GaBP2 [P3m1]
functional: PBEsol+D3(BJ)
lowest zone-center optical phonon frequency (negative if imaginary): 103.1 cm-1

NaZn3 [Pm-3m]
functional: PBE+D3(BJ)
lowest zone-center optical phonon frequency (negative if imaginary): 83.65 cm-1